Computed values

Ti₂VPdN in P4/mmm, tetragonal | DFT-r2SCAN | shear modulus 105 GPa | Young's modulus 268 GPa | Poisson ratio 0.27 | density 6.68 g/cm³ | hydrostatic bulk modulus 198 GPa | universal anisotropy index 0.36
KAuO2 in Cmcm | DFT-r2SCAN | shear modulus 16.8 GPa | Young's modulus 43.6 GPa | Poisson ratio 0.30 | density 5.84 g/cm³ | hydrostatic bulk modulus 19.7 GPa | universal anisotropy index 7.7; vs expt.: KAuO2 (Pmmm): density = 7.06 g/cm³ (X-ray powder diffraction)
KNaTiGeO₅ in P1, triclinic | DFT-r2SCAN | shear modulus 11 GPa | Young's modulus 28 GPa
BiNiPtO₆ in P4₂nm, tetragonal | r²SCAN+U | shear modulus 65.7 GPa | Young's modulus 176 GPa | Poisson ratio 0.34 | density 8.87 g/cm³ | hydrostatic bulk modulus 176 GPa | universal anisotropy index 3.9
Ca₂Cu₄SbAs₃ in P-4m2, tetragonal | DFT-r2SCAN | shear modulus 33.9 GPa | Young's modulus 89.4 GPa | Poisson ratio 0.32 | density 6.09 g/cm³ | hydrostatic bulk modulus 82.9 GPa | universal anisotropy index 0.10
CaGeIrO6 in P-31c | DFT-r2SCAN | shear modulus 57.5 GPa | Young's modulus 149 GPa | Poisson ratio 0.29 | density 6.00 g/cm³ | hydrostatic bulk modulus 107 GPa | universal anisotropy index 0.86
RbInMo₂O₈ (rubidium indium molybdate) in P-3m1, trigonal | DFT-r2SCAN | shear modulus 18 GPa | Young's modulus 45 GPa
Zr₇Bi in Fm-3m, cubic | DFT-r2SCAN | shear modulus 35.8 GPa | Young's modulus 95.5 GPa | Poisson ratio 0.33 | density 7.61 g/cm³ | hydrostatic bulk modulus 95.4 GPa | universal anisotropy index 2.0
YCu₂Al₂ in I4/mmm, tetragonal | DFT-r2SCAN | shear modulus 49.8 GPa | Young's modulus 129 GPa | Poisson ratio 0.29 | density 5.25 g/cm³ | hydrostatic bulk modulus 103 GPa | universal anisotropy index 0.40
murdochite-type Ni₆MnO₈ | r²SCAN+U | shear modulus 95.7 GPa | Young's modulus 245 GPa | Poisson ratio 0.28 | density 6.14 g/cm³ | hydrostatic bulk modulus 185 GPa | universal anisotropy index 0.04
ScZrNiRu in Pmmm | DFT-r2SCAN | shear modulus 60.0 GPa | Young's modulus 159 GPa | Poisson ratio 0.33 | density 7.47 g/cm³ | hydrostatic bulk modulus 152 GPa | universal anisotropy index 0.09
KNa₄Ag₃F₁₂ in Im-3, cubic | DFT-r2SCAN | shear modulus 17.9 GPa | Young's modulus 47.3 GPa | Poisson ratio 0.32 | density 4.06 g/cm³ | hydrostatic bulk modulus 44.4 GPa | universal anisotropy index 0.00
Sc8PdAg2 in C2/m | DFT-r2SCAN | shear modulus 34.0 GPa | Young's modulus 88.5 GPa | Poisson ratio 0.30 | density 4.71 g/cm³ | hydrostatic bulk modulus 74.0 GPa | universal anisotropy index 0.44
TiNb₂Zn₆ in P6/mmm, hexagonal | DFT-r2SCAN | shear modulus 94.2 GPa | Young's modulus 230 GPa | Poisson ratio 0.22 | density 7.63 g/cm³ | hydrostatic bulk modulus 137 GPa | universal anisotropy index 0.02
Zr₂NiAs₂ in P6₃/mmc, hexagonal | DFT-r2SCAN | shear modulus 73 GPa | Young's modulus 189 GPa
GdAg4Cd in F-43m | DFT-r2SCAN | shear modulus 36 GPa | Young's modulus 95 GPa